r²SCAN with HSE06 band edges gives a Ge-on-Cu antisite in copper cadmium germanium selenide (Cu₂CdGeSe₄) [#31] (in the growth that favours it most) a formation energy (EF = Eg/2) of 1.25 eV. PET-MAD-S 1.6 (machine-learned potential) gives the (110) surface plane of Ru₄Pt₃ [#139] (5.7 Å film) an E_surf of 2.79 J m-2. r²SCAN predicts that Ti₅Rh₄Ir [#123] has a net magnetization of 0.10 μ_B/atom. r²SCAN with HSE06 band edges gives As on Se's site in Cu3VSe4 [P-43m] (in the growth that favours it most) (remark: further charges may be stable) a formation energy (EF = Eg/2) of 0.62 eV.